Calculated properties

DFT (PBE) run on PtPdAu6 [P4/mmm, no. 123] finished: cell volume (Z = 1) = 138.1 Å³
r2SCAN meta-GGA run on In5AlN6 [P31m, no. 157] finished: unit cell volume (Z = 1) = 175.3 Å³
OFR2 run on B2 TaRu [Pm-3m, no. 221] finished: unit-cell volume = 31.11 Å³, number of atoms in the cell = 2, volume per atom = 15.55 Å³
r2SCAN meta-GGA run on NiAg2CuO4 [P2/m, no. 10] finished: unit-cell volume (8 atoms) = 91.97 Å³
EAM (force field) run on PdAu [Imma, no. 74] finished: cell volume V = 253.4 Å³, number of formula units Z = 8, volume per atom = 15.84 Å³
r²SCAN+SOC run on YAuSSe [Cmm2, no. 35] finished: unit cell volume = 364.3 Å³, number of atoms in the cell = 16, volume per atom = 22.77 Å³
r2SCAN meta-GGA run on PtIr2NiSi4 [Pm] finished: volume of the unit cell = 112.1 Å³, number of atoms in the cell = 8
MACE-MPA-0 (machine-learned potential) run on CaGeS2 [Pm, no. 6] finished: unit cell volume (4 atoms) = 91.11 Å³